Computed values

Task: estimate the MACE-MPA-0 (machine-learned potential) result for NiCu₄Al₂ (R3m).
Answer: incompressibility 124 GPa

Q: What does DFT-r2SCAN give for Ba₁₁In₆O₃(001) (I4/mcm) (outermost layer half a layer of Ba, subsurface Ba₃In₆)?
A: The work function Φ is 2.26 eV.

Q: What does DFT-r2SCAN give for Sc₅AgZn₄ (P4/mmm)?
A: The mean ε2 over 800–2500 nm (interband only, no Drude term) is 18.

Task: estimate the r2SCAN+rVV10 result for C2/m As2Te3(001) on C2/c BiVO4(110).
Answer: work of separation 0.291 J m-2, shortest distance across the interface 1.90 Å and dipole potential step across the interface 0.648 eV

Q: What does r2SCAN + SOC give for holes in La6Al2SiS14 (P3)?
A: The (PF/τ)_max (300 K) is 5.1 ×10¹⁰ W/(m K² s), the (PF/τ)_max (600 K) is 11 ×10¹⁰ W/(m K² s) and the (PF/τ)_max (900 K) is 15 ×10¹⁰ W/(m K² s).

Q: What does PET-OMat-S (machine-learned potential) give for Y4LuP5 (I4/m) (+2% biaxial strain in the (001) plane)?
A: The V/N is 23.3 A^3/atom.

Q: What does DFT-r2SCAN give for BaGe₃ (P6₃/mmc)?
A: The ε′(633 nm) is 5.5 and the imaginary part of the dielectric function at 633 nm is 8.1.

Q: What does DFT-r2SCAN give for Pr₃ReO₇ (Cmcm)?
A: The effective electron mass in the b direction is 1.5 m₀ and the effective electron mass in the a direction is 22 m₀.

Task: estimate the DFT-r2SCAN result for TlAg₂F₆ (P2₁/c).
Answer: DOS(EF) (with SOC) 0.23 per eV per atom

Task: estimate the DFT-r2SCAN result for MgPd₆Au₂ (C2/m).
Answer: mean ε2 over 800–2500 nm (interband only, no Drude term) 47

Task: estimate the HSE06 + SOC result for Au₃SnP₇ (P2₁/m).
Answer: relaxation-time-normalized electrical conductivity of the undoped crystal at 300 K 0.00030 ×10¹⁸ per Ω m s, relaxation-time-normalized electrical conductivity of the undoped crystal at 600 K 0.073 ×10¹⁸ per Ω m s and relaxation-time-normalized electrical conductivity of the undoped crystal at 900 K 0.56 ×10¹⁸ per Ω m s

Q: What does DFT-r2SCAN give for LuIn₃ (Pm3̄m)?
A: The Vzz(Lu) is 0.00 ×10²¹ V/m², the Vzz(In) is 11.8 ×10²¹ V/m², the (Vxx − Vyy)/Vzz at the In site is 0.00, the absolute value of eQV_zz/h at the indium nucleus is 220 MHz and the position of the highest-frequency peak in the indium NQR spectrum is 36.6 MHz.